crystal  symmetry  theory  result
Mg3ZnTe4  P-43m  PET-OMat-S+D3(BJ) (machine-learned potential)  unit cell volume 254.6 Å³; number of formula units Z 1; volume per atom 31.83 Å³
Zn<sub>2</sub>AuGe  F-43m, No. 216  r2SCAN  volume of the unit cell (16 atoms) 267.9 Å³
HfSnO<sub>4</sub>  I4<sub>1</sub>/a, No. 88  SevenNet-0 (machine-learned potential)  unit-cell volume 279.5 Å³; number of formula units Z 4; volume per atom 11.64 Å³
Ba<sub>2</sub>La<sub>2</sub>HfTi<sub>3</sub>O<sub>10</sub>N<sub>2</sub>  P1, No. 1  r2SCAN  unit cell volume 259.6 Å³; number of formula units Z 1